LuPt₂Ni (No. 123) by r²SCAN => volume of the unit cell 63.07 Å³, number of atoms in the cell 4
Ag₃Cu₂AuIn₂ (No. 25) by optB88-vdW => volume of the unit cell 143.4 Å³, number of formula units Z 1
TcIn₁₅Al₁₆Sb₃₁Te (No. 8) by r2SCAN+rVV10 => volume of the unit cell 4059 Å³, number of atoms in the cell 128, volume per atom 31.71 Å³
RbGdSiSe4 (P21) by r2SCAN+rVV10 => volume of the unit cell (14 atoms) 402.1 Å³, volume per atom 28.72 Å³
PdNi₄Zn₅ (No. 123) by PBEsol => volume of the unit cell 119.3 Å³, number of formula units Z 1
Pb₄Se₃S (No. 221) by PBE => volume of the unit cell 235.2 Å³, number of formula units Z 1
Li₂PtP (No. 194) by r²SCAN => volume of the unit cell 115.3 Å³, number of formula units Z 2
TaSi2 (I4/mmm) by r²SCAN => volume of the unit cell (6 atoms) 87.00 Å³
TaNbVN₃ (No. 156) by WC => volume of the unit cell 59.97 Å³, number of atoms in the cell 6, volume per atom 9.994 Å³
Zn₃Ni₃₆MnO₄₀ (No. 2) by HSE06 => volume of the unit cell 735.2 Å³, number of atoms in the cell 80
CsBa₂Au₃ (No. 164) by PBE => volume of the unit cell 206.3 Å³, number of formula units Z 1
Zr₃Rh (No. 223) by LDA => volume of the unit cell 149.3 Å³, number of formula units Z 2